First-principles data

## AlIr2Sr2 in C2/c
DFT-r2SCAN results
energy above hull: 39 meV/atom
cohesive energy: 4.82 eV/atom
states at Fermi level: 0.41 per eV per atom
unenhanced Sommerfeld coefficient: 4.85 mJ/(mol K²)
density: 8.45 g/cm³
formation energy with spin-orbit coupling: -0.512 eV/atom

## Ba3Rh4Cu2 in C2/m
DFT-r2SCAN results
energy above hull: 8 meV/atom
cohesive energy: 4.12 eV/atom
states at Fermi level: 0.54 per eV per atom
unenhanced Sommerfeld coefficient: 11.52 mJ/(mol K²)
density: 7.55 g/cm³

## Co2NbTa3 in Fmm2
DFT-r2SCAN results
energy above hull: 1 meV/atom
cohesive energy: 6.78 eV/atom
states at Fermi level: 0.80 per eV per atom
unenhanced Sommerfeld coefficient: 11.34 mJ/(mol K²)
density: 13.62 g/cm³
formation energy with spin-orbit coupling: -0.168 eV/atom

## BaGaMg2Pt in I4mm
DFT-r2SCAN results
energy above hull: 76 meV/atom
cohesive energy: 3.37 eV/atom
states at Fermi level: 0.78 per eV per atom
unenhanced Sommerfeld coefficient: 9.15 mJ/(mol K²)
density: 6.15 g/cm³
formation energy with spin-orbit coupling: -0.554 eV/atom

## Bi2La3Y in P-4m2
r²SCAN+rVV10 results
energy above hull: 44 meV/atom
cohesive energy: 4.54 eV/atom
states at Fermi level: 0.76 per eV per atom
unenhanced Sommerfeld coefficient: 10.74 mJ/(mol K²)
density: 7.62 g/cm³
formation energy with spin-orbit coupling: -0.836 eV/atom

## Al9Mg2Ni3 in C2/c
DFT-r2SCAN results
energy above hull: 15 meV/atom
cohesive energy: 3.89 eV/atom
states at Fermi level: 0.21 per eV per atom
unenhanced Sommerfeld coefficient: 6.9 mJ/(mol K²)
density: 3.72 g/cm³

## Ge3Hf3Ta2 in P6_3/mcm
DFT-r2SCAN results
energy above hull: 15 meV/atom
cohesive energy: 6.49 eV/atom
states at Fermi level: 0.51 per eV per atom
unenhanced Sommerfeld coefficient: 9.68 mJ/(mol K²)
density: 12.86 g/cm³
formation energy with spin-orbit coupling: -0.671 eV/atom

## AlGe2Sc2 in P4/mbm
DFT-r2SCAN results
energy above hull: 12 meV/atom
cohesive energy: 4.61 eV/atom
states at Fermi level: 0.36 per eV per atom
unenhanced Sommerfeld coefficient: 4.30 mJ/(mol K²)
density: 4.79 g/cm³

## Hf6Si2P in P-62m
DFT-r2SCAN results
energy above hull: 40 meV/atom
cohesive energy: 6.51 eV/atom
states at Fermi level: 0.22 per eV per atom
unenhanced Sommerfeld coefficient: 4.59 mJ/(mol K²)
density: 11.59 g/cm³
formation energy with spin-orbit coupling: -0.854 eV/atom

## InNb3 in P4/mmm
DFT-r2SCAN results
energy above hull: 0.0 meV/atom
cohesive energy: 5.51 eV/atom
states at Fermi level: 0.54 per eV per atom
unenhanced Sommerfeld coefficient: 5.12 mJ/(mol K²)
density: 8.67 g/cm³

## AmBa2Cu2O7Tl in Pmm2
DFT-r2SCAN results
energy above hull: 31 meV/atom
cohesive energy: 4.75 eV/atom
states at Fermi level: 0.19 per eV per atom
unenhanced Sommerfeld coefficient: 5.9 mJ/(mol K²)
density: 8.37 g/cm³
formation energy with spin-orbit coupling: -1.981 eV/atom

## MoTiVZn in P4mm
DFT-r2SCAN results
energy above hull: 55 meV/atom
cohesive energy: 4.26 eV/atom
states at Fermi level: 0.80 per eV per atom
unenhanced Sommerfeld coefficient: 7.56 mJ/(mol K²)
density: 7.28 g/cm³